DFT results

r2SCAN+U predicts that Li2HgMnCl6 (R3) has a net magnetization of 0.0 μ_B/atom.
HSE12s gives a (110) surface slab of MoV2 (thickness: approx. 11 Å) a WF of 4.9 eV.
DFT (r2SCAN) gives PdTi2ZrO (I4/mcm, no. 140) a near-Fermi-level density of states (DOS, window half-width ≈ 0.2 eV) of 0.793 states/eV per atom.
DFT (r2SCAN) predicts that UGdLaO6 (P-3m1, no. 164) has a shear elastic modulus of 69 GPa and a Young's modulus of elasticity of 182 GPa.
an independent-particle absorption spectrum (r2SCAN+rVV10, shifted to HSE06's gap) gives BaIn2O4 (P21/c) a computed absorption onset offset E_onset − E_g of 0.46 eV, a birefringence Δn at 589 nm of 0.016 and a refractive index at a wavelength of 589 nm of 2.07.
r2SCAN+rVV10 gives cubic LaN(100) on top of trigonal CaSb2O6(10-12) an ideal work of separation (W_sep) of 1.40 J/m2, a shortest film–substrate distance of 2.02 angstrom and an interface dipole potential of -1.45 eV.
DFT (r2SCAN) gives Cr3Sn2Se6 (C2/m) a V_zz(Sn) of -3.37 ×10²¹ V/m² and a η of the EFG at Sn of 0.29.
DFT (PBEsol) gives Mg3BN3 (P63/mmc) a net magnetization of 0.0 μ_B/atom.
DFT (r2SCAN) predicts that Zr3ZnAl3 (C2/m) has a zirconium 4d density of states at the Fermi energy per eV per zirconium atom of 0.95, a zinc 3d density of states at the Fermi energy per eV per zinc atom of 0.019 and an aluminum 3p density of states at the Fermi energy per eV per aluminum atom of 0.21.
r2SCAN+rVV10 predicts that K2SrNpSe4 (P2/m) has a shortest Np–Se distance of 2.80 angstrom, a shortest Sr–Se distance of 3.07 angstrom and a shortest K–Se distance of 3.22 angstrom.
DFT (r2SCAN) predicts that K2NbO2F3 (Pnma) has a Pugh's ductility index (B/G) of 1.54, a longitudinal elastic wave velocity (v_l) of 4.55 km s⁻¹, a shear sound velocity of 2.68 km s⁻¹, a v_m of 2.97 km s⁻¹, a T_Debye of 351 K and a glass limit of κ_lat of 0.87 W m-1 K-1.
DFT (PBEsol) predicts that CoPt (P-3m1) (+1% biaxial strain in the (0001) plane) has a net magnetization of 1.1 μ_B/atom. When unstrained CoPt (tetragonal, P4/mmm) is measured, the saturation moment per atom is 1.18 μB.
DFT (r2SCAN) gives Sn2PtMg2 (P-1, no. 2) a C24 of 2.5 GPa, a C25 of 1.1 GPa, a C26 of -0.2 GPa, a C34 of 6.3 GPa, a C35 of 0.8 GPa and a C36 of -0.1 GPa.
r2SCAN+U+rVV10 shifted to the HSE06 gap gives CrSbF10 (P21/c) an index of refraction at 589 nm for light polarized 32° from the c-axis of 1.61, a n_b(589 nm) of 1.63 and a refractive index for 589 nm light polarised at an angle of 22° to the a-axis of 1.72.
DFT (r2SCAN) predicts that Li7AsN4 (P4_2/nmc, no. 137) has a n(As 4s) per atom summed over filled states of 1.1, a normalized first moment of the occupied As 4s projected density of states about the VBM of -12.98 eV, a n(As 4p) per atom summed over filled states of 1.5, a normalized first moment of the occupied As 4p projected density of states about the VBM of -4.34 eV, a n(N 2p) per atom summed over filled states of 4.7 and a normalized first moment of the occupied N 2p projected density of states about the VBM of -1.89 eV.
DFT (r2SCAN) gives FeLa4 (Fdd2, no. 43) a logarithmic volume derivative of the magnetic moment of 5.19 and a bulk modulus (K) of 25.6 GPa.